Simulation summary

DFT-r2SCAN run on Na4CdH6 [#9] finished: volume of the conventional unit cell = 713.2 Å³, number of formula units Z = 4, volume per atom = 16.21 Å³
DFT-HSE06 run on BaCa2Mg [P4/mmm] finished: unit cell volume (4 atoms) = 172.4 Å³